Computed values

compound & symmetry & system & method & remark & stable charge state for all Fermi levels in the gap [e] \\
\hline
CuAu-I ordered InGaAs2 & P-4m2, no. 115 & C incorporated on the As sublattice paired with Si incorporated on the In sublattice, chemically ordered alloy & HSE06 & C_As–Si_In(0) can rearrange into a lower defect; shallow levels aren't counted & 0 \\
Cu2O & Pn-3m, no. 224 & Na incorporated on the Cu sublattice & HSE06 & shallow levels aren't counted & 0 \\
zinc-blende BAs & - & interstitial H atom paired with an interstitial H atom & HSE06 & shallow levels aren't counted & 0 \\
zinc-blende GaAs & F-43m, no. 216 & Si incorporated on the As sublattice & HSE06 & shallow levels aren't counted & -1 \\
zinc-blende SiGe & F-43m, no. 216 & Ga incorporated on the Si sublattice paired with P incorporated on the Ge sublattice, chemically ordered alloy & HSE06 & shallow levels aren't counted & 0 \\
2H-WSe2 & - & N incorporated on the Se sublattice paired with an interstitial H atom & HSE06 & shallow levels aren't counted & 0 \\
β-Ga2O3 & - & Zr incorporated on the Ga sublattice & HSE06 & shallow levels aren't counted & 1 \\
diamond-cubic Ge & Fd-3m, no. 227 & interstitial H atom paired with an interstitial H atom & HSE06 & shallow levels aren't counted & 0 \\
c-In2O3 & - & Mg incorporated on the In sublattice paired with W incorporated on the In sublattice & HSE06 & shallow levels aren't counted & 2 \\
InGaZnO4 & P2/m & Al on Ga's site next to Sn on Ga's site, an ordered alloy & HSE06 & shallow levels aren't counted & 1 \\